First-principles data

We ran r²SCAN on IrRu2V (Imm2) and found that its net magnetic moment is 0.1 μB/atom.
When Co2Si (P-62m) is calculated with r2SCAN+SOC, the net magnetic moment is 0.7 μB/atom.
We ran r2SCAN+rVV10 on InSbTe3 (R3m) and found that its net magnetic moment is 0.0 μB/atom.
When Ti2UO6 (C2/m) is calculated with r2SCAN+U, the net magnetic moment is 0.2 μB/atom.
We ran r²SCAN on Nb2S (P4/nmm) and found that its net magnetic moment is 0.0 μB/atom.
When PuLi2Br6 (P-31m) is calculated with r2SCAN+rVV10, the net magnetic moment is 0.4 μB/atom.
We ran r²SCAN on Zr2Zn3Ga3 (Pmmm) and found that its net magnetic moment is 0.0 μB/atom.
When RuPrNaH6 (P4_2/mmc) is calculated with HSE, the net magnetic moment is 0.2 μB/atom.